r2SCAN+rVV10 predicts that PuLaNBr3 [C2/m, No. 12] has an abs(C_Q) for N of 1.01 MHz and a maximum nitrogen nuclear quadrupole resonance (NQR) frequency of 0.953 MHz. r2SCAN+U predicts that MnMgCaCl6 [P42nm, No. 102] has a mean Bader charge on calcium atoms of 1.61 e, a mean Bader charge on magnesium atoms of 1.75 e, a mean Bader charge on manganese atoms of 1.48 e and a mean Bader charge on chlorine atoms of -0.81 e. r2SCAN predicts that ZnY4Si3 [Pmm2, No. 25] has a minimum zinc–silicon bond distance d_min of 2.50 Å, a NN Si–Si separation of 2.52 Å, a minimum yttrium–silicon bond distance d_min of 2.97 Å and a minimum yttrium–zinc bond distance d_min of 3.00 Å. r2SCAN predicts that TlPdEr [P-62m, No. 189] has a C_abs/V of a small sphere in water (400–700 nm) of 15 μm²/μm³ and a C_abs/V of a small sphere in water (700–1350 nm) of 5.6 μm²/μm³. PBEsol gives the (110) surface of Ag2O3 [Fdd2] (16.2 Å film) a γ_surf of 1.5 J/m2. HSE06+D3 predicts that Li2H6PtO6 [P-3, No. 147] (-2.25% (0001) biaxial strain, out-of-plane dimension fixed) has an average nearest-neighbor distance of 1.177 Å, a d_min(H–first shell) of 0.973 Å and a distance from H to its farthest first-shell neighbor of 0.973 Å. r2SCAN with HSE06 band edges predicts that aluminum replacing titanium in SnTiCa2Si2O10 [P-1, No. 2] has a (0/-) charge transition level above the VBM of 1.94 eV and a (0/-) charge transition level below the CBM of 3.10 eV. r2SCAN gives Zn2Mn6CN [P4/mmm, No. 123] an electric field gradient V_zz at Zn of 1.17 ×10²¹ V/m², a Zn quadrupolar asymmetry parameter η_Q of 0.00, an abs(C_Q) for Zn of 3.45 MHz, a maximum zinc nuclear quadrupole resonance (NQR) frequency of 1.03 MHz, an electric field gradient V_zz at C of 0.07 ×10²¹ V/m² and a C quadrupolar asymmetry parameter η_Q of 0.00. Boltzmann equation in PET-MAD, on a structure that the potential relaxed and DFT didn't, with Na's mass set to 6.9 gives Na2TaNbO4 [P-6m2] (temperature: 300, mass of: Na, mass: 6.9) a relative coherence contribution to the lattice thermal conductivity at 300 K (BTE, machine-learned potential, mass of one element modified) of 1.00 %, a four-phonon scattering fraction for heat-carrying phonons at 300 K (BTE, MLIP, one element's mass changed) of 4.0 %, a Λ_50 at 300 K (phonon BTE, MLIP, mass of one element changed) of 53.1 nm, a κ_L along a at 300 K (MLIP + BTE, one element's mass changed) of 47.13 W/m·K, a κ_ph,b (300 K, BTE with an ML potential, modified mass for one atomic species) of 47.13 W/m·K and a lattice thermal conductivity along the c axis at 300 K (BTE, machine-learning potential) with the atomic mass of one element changed of 4.75 W/m·K. r2SCAN gives Ba3Ag2Zn3 [Cmcm] a C_abs/V of a small sphere in water (400–700 nm) of 42 μm²/μm³ and a C_abs/V of a small sphere in water (700–1350 nm) of 5.3 μm²/μm³. r2SCAN+rVV10 predicts that C14H10Cl4 [P21, No. 4] has an elastic constant C46 of 1.1 GPa. r2SCAN+rVV10 gives BiIn2Sb (101) [I-42d, No. 122] (half a plane of In termination above Bi) a γ_avg of 0.67 J/m2 and a half the trace of the mean surface stress tensor (tensile positive) of 0.9 N/m. r2SCAN with HSE06 band edges predicts that B vacancy in Mg2B24C [P-4n2] (site 8i at 0.08 0.33 0.6) has an E_ZPL (hole capture, initial charge -2) of 1.94 eV, a Franck–Condon shift for hole capture at charge -2 of 0.29 eV, a ⟨ħω⟩ (h⁺ capture, initial q = -2) of 80 meV and an emission maximum assuming radiative hole capture by a center of charge -2 of 1.65 eV. r2SCAN gives Sn2BaO5 [Pbam, No. 55] an E_f of -2.2 eV/atom. r2SCAN gives Fe2MgCu3O8 [R-3m, No. 166] (species: H2O) an exothermicity of the H2O uptake reaction of 0.78 eV per molecule and a first-step H2O uptake by mass of 4.0 %. r2SCAN gives AlLaTeO6 [P-31c, No. 163] a La root mean square displacement (1D RMSD) at 0 K of 0.035 Å, an Al root mean square displacement (1D RMSD) at 0 K of 0.044 Å, a Te root mean square displacement (1D RMSD) at 0 K of 0.028 Å and an O root mean square displacement (1D RMSD) at 0 K of 0.055 Å. GAM gives the neutral arsenic vacancy in KAs4O6Br [P6/mmm, No. 191] (supercell of 36 atoms) (remark: doubtful: the run may have ended in a false, metastable or unconverged electronic or spin state) a M_tot per cell of 2.971 Bohr magnetons. r2SCAN shifted to the HSE06 gap gives RuPtO4 [I41md, No. 109] a calculated E_onset − E_g of 0.47 eV, a direct absorption edge (α = 10 μm⁻¹) of 2.08 eV, a 589 nm absorption coefficient due to k-conserving transitions of 11 per μm and an ideal PCE at 0.5 μm absorber thickness (direct transitions only) of 17.1 %. r2SCAN+rVV10 gives monoclinic As2Te3 (001) on an orthorhombic CdP2 (100) substrate a work of separation per unit area of 0.45 J/m2, a shortest interatomic distance across the interface of 2.35 Å and an interface dipole potential of -0.01 eV. r2SCAN predicts that Ga8Ag4La [I4/mmm, No. 139] has a density of electronic states at ε_F of 0.31 per eV per atom. r2SCAN predicts that Au3Ni8Zr [R3m, No. 160] has a NN Ni–Ni separation of 2.38 Å, a minimum nickel–gold bond distance d_min of 2.78 Å and a minimum zirconium–nickel bond distance d_min of 2.80 Å. PBEsol gives zirconium replacing titanium in Nb2TiC2 [C2/c, No. 15] (on 1 of 6 sublattice sites) a DOS near E_F (about ±0.4 eV) of 0.504 states/eV per atom. r2SCAN gives the (100) surface of CaAuGa6 [P4/mmm] (ending in 4 Ga over CaAuGa2 and, on the other side, ending in CaAuGa2 over 4 Ga) a γ_avg of 0.72 J/m2 and a half the trace of the mean surface stress tensor (tensile positive) of 2.5 N/m. r2SCAN+rVV10 gives NbRb2I4Cl2 [C2/m, No. 12] an E_f of -1.4 eV/atom. optB88-vdW predicts that Pb3Ba [R-3m, No. 166] (+1.6% (0001) biaxial strain, out-of-plane dimension fixed) has a DOS near E_F (about ±0.4 eV) of 0.546 states/eV per atom, an E_strain of 3.830 meV/atom and a direction-averaged in-plane stress σ_ip (positive for tension) of 0.972 GPa. r2SCAN+rVV10 predicts that Al2SrTe2Se2 (011) [Cccm, No. 66] has a surface ionisation energy of 6.0 eV. HSE06 gives VSI [P21/m, No. 11] a calculated E_g (direct) of 0.74 eV. r2SCAN gives WZrMgN4 [P4122, No. 91] (spin-paired calculation) a calculated band gap E_g of 1.7 eV. r2SCAN+rVV10 gives Pnma Sr2Si(010) on Pnma SnSe(100) a work of separation per unit area of 1.11 J/m2, a shortest interatomic distance across the interface of 2.62 Å and an interface dipole potential of -1.16 eV. DD-r2SCANH with spin-orbit coupling gives TiLaO2N [I212121, No. 24] a calculated band gap E_g of 2.4 eV. PBEsol predicts that Hf2Mn [I4/mmm] has a cell volume per atom of 17 A^3/atom. r2SCAN+rVV10 predicts that BiSnY2 [Cmcm, No. 63] has an Im ε_inter at ħω = 0.5 eV of 17, an Im ε_inter at ħω = 0.75 eV of 18, an Im ε_inter at ħω = 1 eV of 16, an Im ε_inter at ħω = 1.25 eV of 16, an Im ε_inter at ħω = 1.5 eV of 13 and an Im ε_inter at ħω = 2 eV of 15.